{"formula": "ordered Sc0.5Al0.5N", "sg": "P-4m2", "xc": "DFT (PBE)", "cell volume V [Å³]": 50.36, "number of atoms in the cell": 4}
{"formula": "Hf6N2O", "sg": "P-31m", "xc": "AM05", "cell volume V [Å³]": 133.6, "number of formula units Z": 1}
{"formula": "Fr2NaScBr2Cl4", "sg": "I4/mmm", "xc": "PET-MAD-S 1.6 (machine-learned potential)", "cell volume V [Å³]": 627.2, "number of atoms in the cell": 20, "volume per atom [Å³]": 31.36}
{"formula": "Mn5Ni", "sg": "P-62m", "xc": "OFR2", "cell volume V [Å³]": 61.63, "number of formula units Z": 1}